Calculated properties

## AlSb [P4_2/mnm]
HSE results
50th-percentile optical transition energy: 4.348 eV

## BaZrF6 [Fm-3m], -2.25% biaxial strain parallel to (110)
TASK results
50th-percentile optical transition energy: 15.62 eV

## CdI3 [C2], +2.4% biaxial strain parallel to (100)
r2SCAN+rVV10 results
50th-percentile optical transition energy: 5.324 eV

## Rb2TeO2F4 [I4/m]
HLE16 results
50th-percentile optical transition energy: 12.01 eV